Calculated properties

MgHg5Se4Te2 (P3m1)
functional: PBEsol+D3
volume: 28.9 Å3/atom